Q: What does HSE06 hybrid DFT give for Cu₂Se₃ (Fdd2, no. 43)?
A: The calculated band gap is 0.0 eV.

Task: estimate the HSE06 hybrid DFT result for Gd₂H₄S (R3̄m, no. 166).
Answer: calculated band gap 2.0 eV